chromium selenide (CrSe) (P6$_{3}$/mmc, hexagonal); r2SCAN; volume of the conventional unit cell 77.12 Å³; number of formula units Z 2